Simulation summary

When PtSr$_{4}$Sb$_{2}$ in I-42d is calculated with r²SCAN, the magnetic moment is 0.00 μB per formula unit.
When Co$_{8}$MoNb$_{2}$Ti in P-4m2 is calculated with r²SCAN (remark: doubtful; another spin order may be lower), the total magnetic moment per formula unit is 13.07 μB.
When Al$_{4}$Ni$_{4}$La$_{8}$I$_{3}$ in P-6m2 is calculated with PBE, the net moment is 0.00 μB/formula unit.
We ran r²SCAN on InBiTeO$_{6}$ in P312 and found that its net magnetic moment is 0.00 μB per formula unit.